formula; space group; theory; remark; result
La2NiVO6 (lanthanum nickel vanadium oxide); No. 123; GGA-PBEsol; -; "unit-cell volume (10 atoms) 112.7 Å³; volume per atom 11.27 Å³"
Mg3BN3; No. 176; r²SCAN; -; "unit-cell volume 141.1 Å³; number of formula units Z 2; volume per atom 10.08 Å³"
Hf2Ta2CN; No. 65; HSE; -; unit-cell volume (Z = 2) 176.2 Å³
InGaCl4 (indium gallium chloride); No. 62; r²SCAN+rVV10; -; "unit-cell volume 682.1 Å³; number of formula units Z 4"
TlPd2S3 (thallium palladium sulfide); No. 166; r²SCAN+rVV10; -; unit-cell volume (hexagonal axes, Z = 6) 765.7 Å³
RbBiF4 (rubidium bismuth fluoride); No. 164; HSE; -; "unit-cell volume (12 atoms) 223.7 Å³; volume per atom 18.64 Å³"
InP (indium phosphide); No. 129; PBE+D3(BJ); -; unit-cell volume (4 atoms) 84.97 Å³
Li-Rh-Al compound Li6Rh7Al16; No. 225; r²SCAN; -; "unit-cell volume 1785 Å³; number of atoms in the cell 116"
PbSnTe2; R-3m; r²SCAN+rVV10; -; unit-cell volume (hexagonal axes, Z = 3) 395.6 Å³
InBi; P4/nmm; GGA-PBE; -; "unit-cell volume 124.2 Å³; number of formula units Z 2"
LaNi5Sb3 (lanthanum nickel antimonide); No. 62; r²SCAN; -; "unit-cell volume 610.2 Å³; number of formula units Z 4"
NpH2 (neptunium hydride); No. 225; GGA-PBEsol; not the ground state; unit-cell volume (Z = 4) 136.0 Å³
HfSnSe4 (hafnium tin selenide); No. 164; PBE+D3(BJ); -; unit-cell volume (6 atoms) 150.3 Å³
Ru-Mn-Ga compound Ru2MnGa; No. 123; r²SCAN; -; "unit-cell volume 53.32 Å³; number of atoms in the cell 4"
chalcopyrite CuInSe2; I-42d; HSE; -; "unit-cell volume (Z = 4) 398.1 Å³; volume per atom 24.88 Å³"
Hf18Si11N31; No. 189; r²SCAN; -; unit-cell volume (60 atoms) 711.6 Å³
Ta-Ti compound Ta3Ti; No. 225; PET-OMAD-S (machine-learned potential); -; unit-cell volume (Z = 4) 276.9 Å³
Ga7N3As3Bi; R3m; GGA-PBE; -; "unit-cell volume (hexagonal axes) 810.1 Å³; number of formula units Z 3"
Mg4SSeTe2; No. 160; GGA-PBEsol; -; "unit-cell volume (hexagonal axes) 685.4 Å³; number of atoms in the cell 24"
GaAlP2 (gallium aluminum phosphide); No. 160; MACE-MPA-0 (machine-learned potential); -; "unit-cell volume (hexagonal axes) 250.0 Å³; number of formula units Z 3"
Sc5Sb4Te; No. 87; AM05; -; unit-cell volume (20 atoms) 489.8 Å³
Gd2WO6 (gadolinium tungsten oxide); No. 19; r²SCAN; -; "unit-cell volume 484.2 Å³; number of atoms in the cell 36"
Ir-In compound Ir8In; No. 139; MACE-MPA-0 (machine-learned potential); -; "unit-cell volume (Z = 2) 268.2 Å³; volume per atom 14.90 Å³"
Mg3PCl3; Pm-3m; r²SCAN; -; "unit-cell volume (7 atoms) 140.7 Å³; volume per atom 20.10 Å³"
pyrochlore La2Hf2O7; -; RPBE; -; unit-cell volume (Z = 8) 1301 Å³
Ir-Pd-Cu-Al compound IrPdCuAl; No. 216; PET-OMat-S (machine-learned potential); -; "unit-cell volume 218.9 Å³; number of formula units Z 4"
W-Pt compound W4Pt; No. 166; r²SCAN; -; "unit-cell volume (hexagonal axes) 238.3 Å³; number of formula units Z 3"
BaCu2O2 (barium copper oxide); No. 141; GGA-PBEsol; -; "unit-cell volume 321.4 Å³; number of atoms in the cell 20"
Bi2Se; P-3m1; r²SCAN+rVV10; -; unit-cell volume (Z = 3) 285.5 Å³
TiVO4; C2/m; GGA-PBEsol; -; "unit-cell volume 276.8 Å³; number of formula units Z 4"
Cs2Y2US6 (cesium yttrium uranium sulfide); No. 12; r²SCAN+rVV10; -; "unit-cell volume (22 atoms) 686.4 Å³; volume per atom 31.20 Å³"
ZnCd3S2Te2; No. 42; LDA+U; -; unit-cell volume (32 atoms) 848.5 Å³